[r2SCAN meta-GGA] CaCu5-type Pt₅Sr: ρ_calc = 15.75 g/cm^3, energy above the convex hull of competing phases = -47 meV atom⁻¹, cohesive energy per atom = 5.63 eV per atom, DOS at the Fermi level = 0.50 per eV per atom [expt.: density = 16.14 g/cm³ (Cu5Ca type)]
[GGA-PBE] orthorhombic MoSi₂ [Cccm]: ρ_calc = 6.21 g/cm^3, energy above the convex hull of competing phases = 23 meV atom⁻¹, cohesive energy per atom = 5.61 eV per atom, DOS at the Fermi level = 0.028 per eV per atom [expt.: MoSi2 (tetragonal, I4/mmm): density = 6.24 g/cm³ (X-ray density)]
[r²SCAN+rVV10] monoclinic Mn₃NNi [P2₁/m]: ρ_calc = 6.84 g/cm^3, cohesive energy per atom = 4.28 eV per atom, DOS at the Fermi level = 0.48 per eV per atom
[r²SCAN+rVV10] AgFeS2 [Pmc21]: ρ_calc = 4.63 g/cm^3, cohesive energy per atom = 3.97 eV per atom [expt.: AgFeS2 (chalcopyrite, I-42d): density = 4.53 g/cm³]
[r2SCAN meta-GGA] rhombohedral P₃Pt₄SiSr₄ [R3]: ρ_calc = 7.84 g/cm^3, energy above the convex hull of competing phases = 6 meV atom⁻¹, cohesive energy per atom = 4.94 eV per atom, DOS at the Fermi level = 0.58 per eV per atom
[r2SCAN meta-GGA] RbTe [P-62m]: ρ_calc = 3.66 g/cm^3, energy above the convex hull of competing phases = -18 meV atom⁻¹, cohesive energy per atom = 2.53 eV per atom
[r²SCAN+U] orthorhombic BiMnO₃: ρ_calc = 8.56 g/cm^3 [expt.: BiMnO3 (perovskite): density = 8.43 g/cm³ (from unit-cell volume)]
[r2SCAN meta-GGA] rhombohedral BaF₆Zr [R-3]: ρ_calc = 4.78 g/cm^3, energy above the convex hull of competing phases = 37 meV atom⁻¹, cohesive energy per atom = 5.76 eV per atom
[r2SCAN meta-GGA] parkerite-type Bi₂Ni₃S₂: ρ_calc = 8.48 g/cm^3, energy above the convex hull of competing phases = -10 meV atom⁻¹, cohesive energy per atom = 3.81 eV per atom, DOS at the Fermi level = 0.29 per eV per atom [expt.: Bi2Ni3S2 (parkerite, Pmc21): density = 8.4 g/cm³]
[GGA-PBE] tetragonal Ag₂BaMg₂ [P4/nmm]: ρ_calc = 4.89 g/cm^3, energy above the convex hull of competing phases = 21 meV atom⁻¹, cohesive energy per atom = 2.21 eV per atom, DOS at the Fermi level = 0.54 per eV per atom
[GGA-PBE] orthorhombic As₂K₂Ni [Cmcm]: ρ_calc = 3.49 g/cm^3, cohesive energy per atom = 2.91 eV per atom
[GGA-PBE] orthorhombic GeHf₂Ir [Cmc2₁]: ρ_calc = 13.80 g/cm^3, energy above the convex hull of competing phases = 6 meV atom⁻¹, cohesive energy per atom = 6.78 eV per atom, DOS at the Fermi level = 0.41 per eV per atom
[r2SCAN meta-GGA] tetragonal AcCdInO₄ [P4₁22]: ρ_calc = 7.50 g/cm^3, energy above the convex hull of competing phases = 187 meV atom⁻¹, cohesive energy per atom = 4.79 eV per atom
[r²SCAN+U] Fe3O4 [Imma]: ρ_calc = 5.11 g/cm^3 [expt.: Fe3O4 (inverse spinel, Fd-3m): density = 5.2 g/cm³]
[r2SCAN meta-GGA] PtZn2In [Cmcm]: ρ_calc = 10.36 g/cm^3, energy above the convex hull of competing phases = 91 meV atom⁻¹, cohesive energy per atom = 3.12 eV per atom, DOS at the Fermi level = 0.26 per eV per atom
[BEEF-vdW] tetragonal Be₂N₂Zn [I-4m2]: ρ_calc = 3.90 g/cm^3